Simulation summary

Calculations on C1 I2 Nb2 (R3̄m, #166) with r2SCAN+rVV10 yield a net moment of 0.00 μB per atom.
Calculations on Al2 Ba1 Se4 (I422, #97) with HSEsol yield a net moment of 0.00 μB per atom.
Calculations on C5 Si2 Ti1 V2 (R3m, #160) (fixed TiMo₂Si₂C₅ cell) with optB86b-vdW yield a net moment of 0.02 μB per atom.
With r2SCAN+rVV10, we obtain for Br1 Mo1 S1 (F4̄3m, #216) a net moment of 0.00 μB per atom.
With DFT (PBE), we obtain for Bi2 Sm3 Te3 (P6₃/mcm, #193) (remark: 4f moments left out) a net moment of 0.00 μB per atom.
Calculations on Au1 Li3 Te2 (Ibam, #72) with r2SCAN meta-GGA yield a net moment of 0.00 μB per atom.
Calculations on Lu2O(OH)4 (P21) with r2SCAN+D4 yield a net moment of 0.00 μB per atom.
With r2SCAN+rVV10, we obtain for In7 Te10 (R32, #155) a net moment of 0.00 μB per atom.
With r2SCAN+rVV10, we obtain for Fe2NBr2 (I4/mmm) a net moment of 0.00 μB per atom.
Calculations on CsCl-type ErZn (+1% [110] uniaxial strain) with r2SCAN+D4 yield a net moment of 1.44 μB per atom.
Calculations on ZnNiF6 (R-3) with r2SCAN+rVV10 yield a net moment of 0.00 μB per atom.
Calculations on cubic CsPbF₃ with rev-vdW-DF2 yield a net moment of 0.00 μB per atom.
Calculations on BeMnAl2O6 (P-1) with r2SCAN meta-GGA yield a net moment of 0.00 μB per atom.
With r2SCAN meta-GGA, we obtain for Li3NbO3 (P-6m2) a net moment of 0.00 μB per atom.
With r2SCAN meta-GGA, we obtain for Cd2 Na2 O3 (C2, #5) a net moment of 0.00 μB per atom.
With DFT (PBE), we obtain for Lu2CdS4 (Fd-3m) a net moment of 0.00 μB per atom.
With HSE06 hybrid DFT, we obtain for Hg1 P1 Sb1 Th1 (P3m1, #156) a net moment of 0.00 μB per atom.
Calculations on Ba1 I4 O12 Pd1 (P1, #1) with DFT (PBE) yield a net moment of 0.00 μB per atom.
Calculations on B2 O6 Sb1 Y1 (R3̄, #148) with DFT (PBE) yield a net moment of 0.00 μB per atom.
With r2SCAN+rVV10, we obtain for Sn1 Te1 Ti1 (P4/nmm, #129) (remark: the magnetic order is undecided) a net moment of 0.06 μB per atom.
With DFT (PBE), we obtain for Sr2Au3Ge5 (Ibam) a net moment of 0.00 μB per atom.
Calculations on Hf1 P2 Rb2 (Ibam, #72) with r2SCAN meta-GGA yield a net moment of 0.00 μB per atom.
Calculations on K2GaAlTe4 (I-4) with r2SCAN meta-GGA yield a net moment of 0.00 μB per atom.
With HSE06 hybrid DFT, we obtain for As1 O4 Tl1 (I4̄, #82) a net moment of 0.00 μB per atom.
Calculations on Mg2 N3 Ta1 (Imm2, #44) with r2SCAN meta-GGA yield a net moment of 0.00 μB per atom.
With r2SCAN meta-GGA, we obtain for Ba1 Cd2 Rh3 (P6/mmm, #191) a net moment of 0.00 μB per atom.
With r2SCAN meta-GGA, we obtain for YCu2O2Cl (Cmmm) a net moment of 0.00 μB per atom.
Calculations on LuAl(BO3)2 (R-3) with r2SCAN meta-GGA yield a net moment of 0.00 μB per atom.
With r2SCAN+D4, we obtain for Cl2 Hg5 O4 (C2/m, #12) a net moment of 0.00 μB per atom.
Calculations on Cs1 Cu1 S3 Zr1 (Cmcm, #63) with r2SCAN meta-GGA yield a net moment of 0.00 μB per atom.
With r2SCAN meta-GGA, we obtain for Cs3PO3Se (P21/m) a net moment of 0.00 μB per atom.
Calculations on In4 Pd5 Tb1 (R3̄m, #166) with DFT (PBE) (remark: 4f moments left out) yield a net moment of 0.00 μB per atom.